Simulation summary

1. WRuNi2Si5 (C2): r2SCAN meta-GGA conventional cell volume (18 atoms) 255.5 Å³
2. Pb2SSe2Te (P3m1): rVV10 conventional cell volume 194.8 Å³, number of formula units Z 1
3. ordered SnS1.5Se0.5 (R-3m): DFT (PBE) conventional cell volume (hexagonal axes, 36 atoms) 910.1 Å³
4. Au3Si (Fm-3m): r2SCAN meta-GGA conventional cell volume (Z = 4) 276.2 Å³
5. Sn4SSe2Te (Pmm2): optB86b-vdW conventional cell volume 222.9 Å³, number of atoms in the cell 8
6. TiW4 (I4/m): EAM (force field) conventional cell volume 161.7 Å³, number of atoms in the cell 10, volume per atom 16.17 Å³
7. ThMnSe3 (Cmcm): DFT (PBEsol) (remark: not the ground state) conventional cell volume (20 atoms) 454.4 Å³
8. Ga7PAs5Sb (R3m): r2SCAN meta-GGA conventional cell volume (hexagonal axes) 975.0 Å³, number of formula units Z 3
9. MgScNO (Pbcm): r2SCAN meta-GGA conventional cell volume (Z = 4) 197.3 Å³
10. Na5SiP3 (C2/m): r2SCAN meta-GGA conventional cell volume (Z = 4) 751.7 Å³, volume per atom 20.88 Å³
11. CrNb3C2N2 (P3m1): HSE06 hybrid DFT conventional cell volume (Z = 1) 81.86 Å³, volume per atom 10.23 Å³
12. Zr3Ti3CoSe2 (P-62m): SevenNet-0 (machine-learned potential) conventional cell volume 158.0 Å³, number of atoms in the cell 9
13. Ag2AlCrO4 (R-3m): r2SCAN+U conventional cell volume (hexagonal axes, 24 atoms) 275.3 Å³
14. TiMnCo2 (P4/mmm): DFT (PBEsol) conventional cell volume (Z = 1) 47.56 Å³, volume per atom 11.89 Å³
15. rutile SnO2: LAK conventional cell volume (6 atoms) 73.41 Å³, volume per atom 12.23 Å³
16. Sc6N5 (C2/m): r2SCAN meta-GGA conventional cell volume 276.1 Å³, number of formula units Z 2, volume per atom 12.55 Å³